First-principles data

InScGe2O7 (C2), on the lattice of YScGe2O7 by PBEsol → effective mass of electrons 0.36 m0
BaCaIn2Sb4Sr (Cm), 1 + 1 superlattice by r²SCAN → volume per atom 33.5 Å3/atom
As4In2Sr3 (C2/c) by r2SCAN+rVV10 → average on-site force constant of Sr 62 N/m, average on-site force constant of In 122 N/m, average on-site force constant of As 104 N/m
BaZrF6 (Cmme), (201) surface, ending in 4 F over 2 F by r²SCAN → change in distance of the outermost F atoms from the slab midplane on relaxation 0.04 Å
CaIrMnSi2 (I-4m2) by N12 → net spin moment 0.45 Bohr magnetons per atom
zirconium oxide (ZrO2) (P42/nmc), +1% uniaxial strain along [001] by r²SCAN → lowest optical phonon frequency at Γ (imaginary shown as negative) 94.94 cm^-1, mean κ_lat (T = 300 K) 5.187 W/(m·K), lattice contribution to the thermal conductivity normal to the c axis at 300 K 5.774 W/(m·K), lattice thermal conductivity κ_L along c at 300 K 4.013 W/(m·K), orientation-averaged phonon thermal conductivity at 300 K for isotopically pure material 5.204 W/(m·K); vs experiment: unstrained ZrO2 (P42/nmc): thermal conductivity 2.3 W/(m K) (TZP ceramic); unstrained ZrO2 (tetragonal (Y-TZP), P42/nmc): thermal conductivity 3 W/(m K) (ceramic, yttria-stabilised); unstrained ZrO2 (tetragonal, P42/nmc): thermal conductivity 2.5 W/(m K) (ceramic, 293 K, Y2O3-stabilised (Y-TZP))
Rb2PbNb2O7 (Imm2) by r²SCAN → effective mass of electrons 1.50 m0
NiPd2Pt (P4mm) by r²SCAN → ħω_p 6.60 eV, r.m.s. Fermi speed 5.77 ×10⁵ m/s, ρλ 7.45 ×10⁻¹⁶ Ω m², minimum plasma frequency 5.87 eV, highest plasma frequency ω_p in any direction 6.94 eV, figure of merit ρλ along the optimal transport axis 6.69 ×10⁻¹⁶ Ω m²